Formula, Space group, System, Theory, Remark, Result
L12 TiNi3, Pm-3m, -, DFT (PBEsol), without LO-TO splitting, highest zone-center phonon frequency 280 cm-1
K3MnO4, P213, -, HSE06 hybrid DFT, -, calculated band gap 3.7 eV
trigonal N4 Sc2 Ti3, #164, (0001) in-plane biaxial strain of +2%, r2SCAN meta-GGA, -, strain normal to the (0001) plane -0.869 %
tetragonal Mo3 V1, #123, -, DFT (PBEsol), -, bulk modulus 263 GPa
tetragonal Ca1 Pb4 Te5, #87, -, PET-OMat-S (machine-learned potential), -, formation energy -0.7 eV/atom
amorphous TeO2, -, "Cu_i, mean value for the sites sampled", HSE06 hybrid DFT, this method missed its lab check; a learned potential made the glass, vertical level above valence band (charge 0 to -1) 3.25 eV; vertical level below conduction band (charge 0 to -1) 0.67 eV; vertical level above valence band (charge -1 to 0) 0.90 eV; vertical level below conduction band (charge -1 to 0) 3.02 eV
monoclinic Ga2 Mg2 O3, #12, -, r2SCAN meta-GGA, -, calculated band gap 0.0 eV
monoclinic Ag1 Ga1 Se4 Zn2, #6, "V_Ga, growth conditions most conducive to defect formation", r2SCAN with HSE06 band edges, further charges may be stable, formation energy with Fermi level at valence band top (charge -2) 1.17 eV; formation energy with Fermi level at valence band top (charge -3) 2.34 eV
hexagonal C1 S1 Sc1 Y1, #186, -, r2SCAN meta-GGA, -, field gradient's asymmetry (C) 0.00; field gradient Vzz (S) 1.72 ×10²¹ V/m²; field gradient's asymmetry (S) 0.00; quadrupole coupling size (S) 2.88 MHz; highest NQR line (S) 1.44 MHz
cubic Al1 Co1 Cr1 Ru1, #216, -, r2SCAN meta-GGA, -, nearest neighbours (Co–Al) 2.53 Å; nearest neighbours (Cr–Co) 2.53 Å; nearest neighbours (Cr–Ru) 2.53 Å
Sr3In2P4, Pnnm, -, DD-r2SCANH with spin-orbit coupling, -, excess of the least direct gap over the band gap by DD-r2SCANH 0.00 eV
MgCdS2, Cm, electrons, r2SCAN + spin-orbit coupling, -, Seebeck coefficient at 900 K (doping 1e+18 per cm³) -457 μV/K; Seebeck coefficient at 900 K (doping 1e+19 per cm³) -263 μV/K; Seebeck coefficient at 900 K (doping 1e+20 per cm³) -102 μV/K
P-3m1 MgCl2(0001) on P-4m2 HgCdTe2(100) [zincblende (110)], -, -, r2SCAN+rVV10, -, work of separation 0.139 J/m²; shortest distance across 3.75 Å; interface dipole -0.0325 eV
monoclinic Al2 K2 Sb3, #14, -, r2SCAN + spin-orbit coupling, -, r2SCAN gap with the coupling 1.07 eV
Th3P4-type La3Te4, -, "Br_Te, substituted fraction x = 1/16", r2SCAN meta-GGA, -, density of states within about 0.4 eV of the Fermi level 0.746 states/eV per atom
AgMg2GaO4, I-42m, -, r2SCAN meta-GGA, -, formation energy -2.1 eV/atom
tetragonal Cr1 Pt1 Ta6, #139, -, r2SCAN meta-GGA, -, "electrons per atom (filled shells, Ta 5d) 4.0; band centre from the Fermi level (filled shells, Ta 5d) -2.21 eV; electrons per atom (filled shells, Cr 3d) 5.3; band centre from the Fermi level (filled shells, Cr 3d) -1.38 eV; electrons per atom (filled shells, Pt 5d) 8.7; band centre from the Fermi level (filled shells, Pt 5d) -4.85 eV"
trigonal C1 Ga2 Hf4 N1, #164, -, r2SCAN meta-GGA, -, shear modulus 107 GPa; Young's modulus 262 GPa; Poisson ratio 0.22; density 11.6 g/cm³; hydrostatic bulk modulus 159 GPa; universal anisotropy index 0.13
monoclinic O9 Ta2 Te2, #14, "N_O, Wyckoff position 4e at (0.28, 0.07, 0.91)", HSE06 hybrid DFT, -, transition level above valence band (+3/+2) 1.79 eV; transition level below conduction band (+3/+2) 2.88 eV
orthorhombic Ag1 Cu1 Ge1 Hg1 Se4, #39, -, r2SCAN meta-GGA, -, density of states within about 0.4 eV of the Fermi level 0.271 states/eV per atom; energy relative to the I-4 order 45.74 meV/atom
L12 yttrium trialuminide, -, -, r2SCAN meta-GGA, -, root-mean-square Fermi velocity 10.05 10⁵ m/s
K5Y2Si4O13F, P21/m, "K vacancy, site 2e at 0.3 0.25 0.49, in the growth that favours it most", r2SCAN with HSE06 band edges, further charges may be stable, formation energy with Fermi level at valence band top (charge 0) 1.11 eV; formation energy with Fermi level at valence band top (charge -1) 2.50 eV
double perovskite Sr2MgReO6, -, -, r2SCAN meta-GGA, -, states at the Fermi level per eV per atom of its element (Sr 4d) 0.080; states at the Fermi level per eV per atom of its element (Re 5d) 2.01; states at the Fermi level per eV per atom of its element (O 2p) 0.21
hexagonal Fe3 Ge1 Nb2, #194, -, r2SCAN meta-GGA, -, colour CIELAB (L*) 80; colour CIELAB (a*) -3; colour CIELAB (b*) 2; colour CIELAB (C*) 4
trigonal barium cadmium tantalate, #164, "V_Ba, Wyckoff position 2d (1/3, 2/3, 0.34)", r2SCAN with HSE06 band edges, further charges may be stable, transition level above valence band (+2/-1) 0.73 eV; transition level below conduction band (+2/-1) 4.36 eV; transition level above valence band (-1/-2) 1.00 eV; transition level below conduction band (-1/-2) 4.09 eV
monoclinic ordered Si0.5Ge0.5, #8, -, PET-MAD-S 1.6 (machine-learned potential), -, volume 21 Å³/atom
monoclinic Hf2 Pd2 Zn3, #12, -, r2SCAN meta-GGA, -, states at Fermi level with spin-orbit coupling 0.42 per eV per atom
La6As4P, Cmcm, -, r2SCAN+rVV10, -, mean Bader basin volume (La) 25.4 Å³; mean Bader basin volume (As) 34.9 Å³; mean Bader basin volume (P) 37.9 Å³
tetragonal Al1 Pt3 Si4 Sr2, #115, -, r2SCAN meta-GGA, -, absorption of a small sphere in water (400 to 700 nm) 24 μm²/μm³; absorption of a small sphere in water (700 to 1350 nm) 6.4 μm²/μm³
BeAu on ZnO(000-1), -, -, r2SCAN meta-GGA, -, interface energy -3.14 J/m²
rhombohedral ordered LiTa0.5Nb0.5O3, #146, Ta_i, "r2SCAN, against HSE06's band edges", -, "defect's deepest level, from the nearer band edge 1.06 eV"
monoclinic C14H8S2, #14, under 4 GPa pressure, HSE06+D3, -, calculated smallest direct gap 2.955 eV; hole mass (harmonic mean over directions) 1.555 m_e